Q: What does r2SCAN+rVV10 give for Sr(001) on top of CaF2(111) (remark: this method failed a lab check: a work of adhesion's change between two substrates)?
A: The interfacial work of separation is 0.380 J/m², the work of adhesion W_ad (at most 2γ_metal) is 0.385 J/m² and the θ_c is 94.6 deg.

Q: What does HSE06 give for InTaO3F2 (space group #51)?
A: The ε_∞ is 3.45, the minimum optical phonon frequency at q = 0 is -126 cm^-1 and the frequency of the highest optical mode at the Γ point (LO–TO splitting included) is 952 cm^-1.

Task: estimate the r2SCAN+rVV10 shifted to the HSE06 gap result for BiTaF8 (space group #11).
Answer: absorption threshold for vertical transitions at α = 1 μm⁻¹ 6.29 eV, calculated absorption onset relative to the band gap 0.07 eV, absorption threshold for vertical transitions at α = 10 μm⁻¹ 6.65 eV, direct optical absorption coefficient α at λ = 589 nm 0.00 per μm and ideal solar cell efficiency for a 0.5 μm thick absorber with direct absorption only 0.0 %

Q: What does r²SCAN give for KHTeOF4 (space group P21)?
A: The largest energy harvesting figure of merit e_31,f²/ε is 1.1 GPa.

Q: What does r²SCAN give for Ba3AlF9 (space group #62)?
A: The phonon cutoff frequency is 660 cm^-1, the average phonon frequency is 245 cm^-1, the Debye temperature θ_D from the average phonon frequency is 469 K, the largest frequency gap in the phonon band structure is 100 cm^-1, the ZPVE is 45.5 meV atom⁻¹ and the specific heat c_v at 298 K is 0.461 J/(g K).

Q: What does r2SCAN+U give for Mn3Fe3(PO4)4 (space group #4)?
A: The absolute difference between majority- and minority-spin VBM energies is 0.03 eV and the opposite-spin conduction band edge above the CBM is 0.11 eV.

Q: What does LDA give for CuNi3Au3In3 (space group #156)?
A: The DOS within ~0.2 eV of E_F is 0.462 states/eV per atom.

Task: estimate the r2SCAN+rVV10 result for a-HfON (38.3 at.% Hf, 32.1 at.% O and 29.6 at.% N) (remark: a learned potential made the glass).
Answer: Cahill-Watson-Pohl minimum thermal conductivity at T = 300 K 0.92 W/(m·K), high-temperature minimum thermal conductivity (Cahill model) 1.0 W/(m·K), v_L 4.88 km s⁻¹ and transverse sound velocity 2.54 km s⁻¹